With SevenNet-l3i5 (machine-learned potential), we obtain for MoAu5 in Cmmm (remark: not the ground state) a unit cell volume of 215.9 Å³ and a number of formula units Z of 2.
With LAK, we obtain for HfN3Zr2 in P-3m1 a unit cell volume (6 atoms) of 73.14 Å³.
With PET-OMat-S (machine-learned potential), we obtain for CsCl-type BeCo a unit cell volume of 17.40 Å³ and a number of atoms in the cell of 2.
Calculations on VS2 in R3m with HSE06+D3(BJ) yield a unit cell volume (hexagonal axes, Z = 3) of 145.7 Å³.
Calculations on Co2Ni in Pnma with SevenNet-0 (machine-learned potential) yield a unit cell volume (12 atoms) of 130.7 Å³.
Calculations on Co5Cu in P-6m2 with PBE yield a unit cell volume of 66.11 Å³, a number of formula units Z of 1 and a volume per atom of 11.02 Å³.
With PET-OMat-S (machine-learned potential), we obtain for Zr6NiGe2 in P-62m a unit cell volume of 177.7 Å³ and a number of formula units Z of 1.
With PET-OMAD-S+D3(BJ) (machine-learned potential), we obtain for In2Al3As5 in Imm2 a unit cell volume of 482.1 Å³ and a number of formula units Z of 2.
With PBE+D3(BJ), we obtain for BiS3Sb in Cm a unit cell volume (Z = 4) of 484.2 Å³ and a volume per atom of 24.21 Å³.
Calculations on Cd3PbS4 in Cm with HSE06 yield a unit cell volume of 423.8 Å³ and a number of formula units Z of 2.
Calculations on F4HfTe2Th in P4mm with r2SCAN+D4 yield a unit cell volume of 162.7 Å³ and a number of formula units Z of 1.
Calculations on CaPdAg in Imma with PBEsol yield a unit cell volume of 234.9 Å³ and a number of formula units Z of 4.
Calculations on NiAs-type scandium monotelluride in P63/mmc with WC yield a unit cell volume (4 atoms) of 98.30 Å³.
With PBEsol, we obtain for Co7Pd in Fmmm a unit cell volume (Z = 4) of 354.8 Å³ and a volume per atom of 11.09 Å³.
With PET-OMat-S (machine-learned potential), we obtain for cubic rubidium germanium bromide a unit cell volume (Z = 1) of 173.7 Å³.
With HSE06+D3, we obtain for S3SeW2 in Pm a unit cell volume of 111.6 Å³, a number of formula units Z of 1 and a volume per atom of 18.59 Å³.